First-principles data

r2SCAN+rVV10 run on Li4NpO5 (space group I4/m) finished: shear modulus = 62 GPa, Young's modulus = 152 GPa
DFT-r2SCAN run on Zr3PSe3 (space group P2_1/m, no. 11) finished: shear modulus = 47.2 GPa, Young's modulus = 116 GPa, Poisson ratio = 0.23, density = 5.76 g/cm³, hydrostatic bulk modulus = 72.5 GPa, universal anisotropy index = 0.65
r2SCAN+rVV10 run on Ga2Mg2Se2S3 (space group P-3m1, no. 164) finished: shear modulus = 24.7 GPa, Young's modulus = 62.2 GPa, Poisson ratio = 0.26, density = 3.83 g/cm³, hydrostatic bulk modulus = 39.5 GPa, universal anisotropy index = 1.4
DFT-r2SCAN run on gadolinium copper tungsten oxide (GdCuW2O8) (space group P-1, no. 2) finished: shear modulus = 45.5 GPa, Young's modulus = 121 GPa, Poisson ratio = 0.33, density = 7.90 g/cm³, hydrostatic bulk modulus = 117 GPa, universal anisotropy index = 0.43
DFT-r2SCAN run on V-Co-Al compound V2Co3Al (space group Cmmm, no. 65) finished: shear modulus = 111 GPa, Young's modulus = 280 GPa, Poisson ratio = 0.27, density = 7.14 g/cm³, hydrostatic bulk modulus = 202 GPa, universal anisotropy index = 0.23
DFT-r2SCAN run on Mn-Fe-Ga compound MnFe3Ga (space group P2_1/m, no. 11) finished: shear modulus = 57 GPa, Young's modulus = 149 GPa
DFT-r2SCAN run on zinc molybdenum nitride (ZnMoN2) (space group P6_3mc, no. 186) finished: shear modulus = 125 GPa, Young's modulus = 323 GPa
DFT-r2SCAN run on TaCd15O8Te8 (space group P1, no. 1) finished: shear modulus = 13 GPa, Young's modulus = 35 GPa
DFT-r2SCAN run on ferroelastic K3NaSe2O8 finished: shear modulus = 20.7 GPa, Young's modulus = 51.6 GPa, Poisson ratio = 0.24, density = 3.19 g/cm³, hydrostatic bulk modulus = 33.6 GPa, universal anisotropy index = 0.30
DFT-PBEsol run on rhenium ruthenium silicide (ReRuSi2) (space group Fm-3m, no. 225) finished: shear modulus = 107 GPa, Young's modulus = 285 GPa
DFT-r2SCAN run on cobalt ruthenium sulfide (CoRuS4) (space group P2_1/c, no. 14) finished: shear modulus = 99.3 GPa, Young's modulus = 241 GPa, Poisson ratio = 0.22, density = 5.47 g/cm³, hydrostatic bulk modulus = 141 GPa, universal anisotropy index = 0.36
DFT-PBEsol run on BC8 Sn finished: shear modulus = 14 GPa, Young's modulus = 38 GPa [measured: Sn (I41/amd): shear modulus = 19 GPa (single crystal), Young's modulus = 55 GPa (polycrystal, rolled)]
DFT-r2SCAN run on Mn-Ga compound MnGa2 (space group P4/mmm, no. 123) finished: shear modulus = 47 GPa, Young's modulus = 116 GPa
DFT-r2SCAN run on Ba-Ag-Ga-Sn compound Ba2Ag4Ga3Sn (space group P-4m2, no. 115) finished: shear modulus = 17.0 GPa, Young's modulus = 46.3 GPa, Poisson ratio = 0.36, density = 7.07 g/cm³, hydrostatic bulk modulus = 54.7 GPa, universal anisotropy index = 1.3
DFT-r2SCAN run on Dy-Zn compound DyZn3 (space group Pnma, no. 62) finished: shear modulus = 44.7 GPa, Young's modulus = 113 GPa, Poisson ratio = 0.27, density = 8.34 g/cm³, hydrostatic bulk modulus = 82.3 GPa, universal anisotropy index = 0.44
DFT-r2SCAN run on Ca3Ni4Sn2 (space group C2/m) finished: shear modulus = 30.2 GPa, Young's modulus = 79.3 GPa, Poisson ratio = 0.31, density = 5.39 g/cm³, hydrostatic bulk modulus = 68.3 GPa, universal anisotropy index = 1.2
r2SCAN+rVV10 run on AgC4NH3I (space group P-1, no. 2) finished: shear modulus = 4.5 GPa, Young's modulus = 12.3 GPa, Poisson ratio = 0.36, density = 3.53 g/cm³, hydrostatic bulk modulus = 13.9 GPa, universal anisotropy index = 5.2
DFT-r2SCAN run on Hf-Ti-Rh compound HfTi4Rh (space group C2/m, no. 12) finished: shear modulus = 63.8 GPa, Young's modulus = 165 GPa, Poisson ratio = 0.29, density = 7.64 g/cm³, hydrostatic bulk modulus = 133 GPa, universal anisotropy index = 0.14
DFT-r2SCAN run on Sc-Pd-Pt compound Sc4PdPt5 (space group C2/m, no. 12) finished: shear modulus = 43.6 GPa, Young's modulus = 119 GPa, Poisson ratio = 0.36, density = 11.9 g/cm³, hydrostatic bulk modulus = 140 GPa, universal anisotropy index = 1.1
DFT-r2SCAN run on Sr-Ca-Mg compound SrCa3Mg8 (space group R3m, no. 160) finished: shear modulus = 20.8 GPa, Young's modulus = 50.8 GPa, Poisson ratio = 0.22, density = 1.91 g/cm³, hydrostatic bulk modulus = 30.3 GPa, universal anisotropy index = 0.44
r2SCAN+rVV10 run on PdPS (space group Pbcn, no. 60) finished: shear modulus = 32.6 GPa, Young's modulus = 84.7 GPa, Poisson ratio = 0.30, density = 5.18 g/cm³, hydrostatic bulk modulus = 51.9 GPa, universal anisotropy index = 11 [measured: density = 5.23 g/cm³ (PdPS type, 298 K, X-ray density)]
DFT-r2SCAN run on Hf3Al2 (space group P4/mbm) finished: shear modulus = 86 GPa, Young's modulus = 208 GPa
r2SCAN+rVV10 run on Bi12O20As (space group I23, no. 197) finished: shear modulus = 33 GPa, Young's modulus = 83 GPa
r2SCAN+rVV10 run on Cd3Te2Se (space group Cc, no. 9) finished: shear modulus = 14 GPa, Young's modulus = 38 GPa